DFT results

La2RuIrGe4 [Amm2], 99Ru Mössbauer spectrum by r2SCAN meta-GGA -> isomer shift against Ru metal (Ru) -0.26 mm/s, quadrupole coupling (Ru) -0.06 mm/s, field gradient Vzz (Ru) -0.83 ×10²¹ V/m², field gradient's asymmetry (Ru) 0.40
rhombohedral Ag3RuO3F3 [R3], 99Ru Mössbauer spectrum by r2SCAN meta-GGA -> isomer shift against Ru metal (Ru) 0.12 mm/s, quadrupole coupling (Ru) -0.38 mm/s, field gradient Vzz (Ru) -4.89 ×10²¹ V/m², field gradient's asymmetry (Ru) 0.00
MoRuB [Pnma], 99Ru Mössbauer spectrum by r2SCAN meta-GGA -> isomer shift against Ru metal (Ru) -0.05 mm/s, quadrupole coupling (Ru) -0.68 mm/s, field gradient Vzz (Ru) -8.75 ×10²¹ V/m², field gradient's asymmetry (Ru) 0.39
orthorhombic MgRuPtSn [Pmmm], 99Ru Mössbauer spectrum by r2SCAN meta-GGA -> isomer shift against Ru metal (Ru) -0.76 mm/s, quadrupole coupling (Ru) 0.36 mm/s, field gradient Vzz (Ru) 4.69 ×10²¹ V/m², field gradient's asymmetry (Ru) 0.74